DFT results

When trigonal IrMnO₆Sr in P312, trigonal is calculated with r²SCAN+U, the largest local spin moment inside an integration sphere is 2.58 μ_B.
When hexagonal Cr₃KSe₃ in P6₃/m, hexagonal is calculated with DFT (r2SCAN), the largest local spin moment inside an integration sphere is 3.24 μ_B.
When trigonal CdO₆RuTe in P3̄1c, trigonal is calculated with DFT (r2SCAN), the largest local spin moment inside an integration sphere is 1.13 μ_B.
We ran DFT (r2SCAN) on rhombohedral Co₃Y₄ in R3̄m, rhombohedral and found that its largest local spin moment inside an integration sphere is 1.38 μ_B.
We ran DFT (r2SCAN) on trigonal As₂CrTi in P3̄m1, trigonal and found that its largest local spin moment inside an integration sphere is 2.89 μ_B.
We ran DFT (r2SCAN) on trigonal FeIO₆Ra in P312, trigonal and found that its largest local spin moment inside an integration sphere is 3.92 μ_B.
When monoclinic FeO₈RbRu₂ in C2/m, monoclinic is calculated with r²SCAN+U, the largest local spin moment inside an integration sphere is 3.80 μ_B.
When monoclinic C₃Mn₂Zr₂ in C2/m, monoclinic is calculated with DFT (r2SCAN), the largest local spin moment inside an integration sphere is 1.99 μ_B.
When tetragonal Cl₈FeLi₆ in I4/mmm, tetragonal is calculated with r²SCAN+U, the largest local spin moment inside an integration sphere is 3.61 μ_B.
When monoclinic BrCl₂Mn in C2/m, monoclinic is calculated with r²SCAN+U+rVV10, the largest local spin moment inside an integration sphere is 3.79 μ_B.
We ran r²SCAN+U on monoclinic Li₃Ni₂O₆Pd in C2/m, monoclinic and found that its largest local spin moment inside an integration sphere is 1.46 μ_B.
We ran DFT (r2SCAN) on tetragonal CaLaY in P4/nmm, tetragonal and found that its largest local spin moment inside an integration sphere is 0.59 μ_B.